Computed values

Within r2SCAN meta-GGA, Y6SeO12 (R-3) (at 600 K) is found to have a lattice thermal conductivity (a) of 2.9 W/(m K), a lattice thermal conductivity (b) of 2.9 W/(m K) and a lattice thermal conductivity (c) of 3.5 W/(m K).

Sr2Ag3In (Cm) (at 3 GPa) was studied in PET-MAD-S 1.6 (machine-learned potential), where its lowest optical phonon at the zone centre (negative if imaginary) equals 67.78 cm⁻¹.